Computed values

According to r2SCAN+rVV10, CClNp in C2/m has an abs(m_spin) on Np (SOC) of 2.94 Bohr magnetons.